- Ta3MoCo2 (space group Fmm2, No. 42): DFT (r2SCAN) optical reflectivity R at 450 nm 56 %, optical reflectivity R at 550 nm 60 %, optical reflectivity R at 633 nm 60 %, optical reflectivity R at 650 nm 61 %
- Ca3MnTa3N8 (space group R-3m): DFT (r2SCAN) EFG Vzz (Ca) -3.72 ×10²¹ V/m², (Vxx − Vyy)/Vzz at the Ca site 0.11, magnitude of CQ(Ca) 3.67 MHz, highest-frequency Ca NQR line 0.786 MHz, EFG Vzz (Mn) -1.88 ×10²¹ V/m², (Vxx − Vyy)/Vzz at the Mn site 0.00
- BaHf3N4 (space group P6_3/mmc, No. 194): DFT (r2SCAN) average Bader charge of Ba 1.09 e, average Bader charge of Hf 2.19 e, average Bader charge of N -1.92 e
- Hf5TiC5 (space group C2/m): DFT (r2SCAN) bulk modulus K 217 GPa
- AgCu2GaSe4 (space group I-42m, No. 121): DFT (r2SCAN) density of states within about 0.2 eV of the Fermi energy 0.666 states/eV per atom
- amorphous Hf0.9Si0.1O2/1L-MoSe2 interface: dielectric-dependent PBE0 (remark: a learned potential made the glass; this method failed its lab check) theoretical dielectric film band gap (Eg) 6.480 eV
- KLiCrCl6 (space group C2, No. 5): r²SCAN+U+rVV10 shifted to the HSE06 gap static refractive index n(0) 2.29, ε∞ 5.27, index of refraction at 589 nm 1.57, long-wavelength birefringence 0.527, Δn at 589 nm 1.260, energy at which direct absorption first reaches 1 per micrometre 1.34 eV
- calcite-type FeBO3 (space group R-3c), transition: Néel: r²SCAN+U+rVV10 fit to orders, Monte Carlo Néel temperature from energy mapping 311 K [measured: Néel temperature = 347.85 K (powder, canted antiferromagnet, weak ferromagnetic ordering temperature, vibrating coil magnetometer)]
- CsCaHgBr5 (space group C2/c): r²SCAN+rVV10 volume 36.9 A^3/atom
- Cu2SnS3(010) [Cc] deposited on PbS(110) [Fm-3m]: r²SCAN+rVV10 with HSE06 band edges valence band lineup (Cu2SnS3 measured from PbS) -0.58 eV
- V2MoCr (space group Fm-3m), (110) surface, 10.5 Å film: MACE-MPA-0 (machine-learned potential) surface energy per unit area 2.58 J m⁻²
- CoSe (cobalt(II) selenide) (space group P6_3/mmc, No. 194): DFT (PBEsol) density 8.223 g/cc, average nearest-neighbor distance 2.414 Å, a 3.551 Å, cell parameter along the c axis 5.099 Å, average of the 6 shortest interatomic distances from the Co site 2.414 Å [measured: density = 7.65 g/cm³ (hexagonal, 298 K), a = 3.632, c = 5.301 Å (freboldite)]
- CoFe3V2(PO4)6 (space group P1, No. 1): r²SCAN+U elastic stiffness constant C45 -2.5 GPa, elastic stiffness constant C46 -2.5 GPa, elastic stiffness constant C56 12.6 GPa
- MnFeAlS4 (space group P4_122, No. 91): DFT (r2SCAN) Mn 3d orbital occupancy per atom 5.3, VBM-referenced center of mass of the occupied Mn 3d partial DOS -2.89 eV, Fe 3d orbital occupancy per atom 6.0, VBM-referenced center of mass of the occupied Fe 3d partial DOS -4.72 eV, Al 3p orbital occupancy per atom 1.7, S 3p orbital occupancy per atom 4.9
- TlInH (space group P1, No. 1): r²SCAN+rVV10 theoretical band gap with SOC 0.00 eV
- Mg30NiTiO32 (space group P4/mmm, No. 123): r²SCAN+U magnitude of CQ(Ti) 4.34 MHz, highest-frequency Ti NQR line 0.930 MHz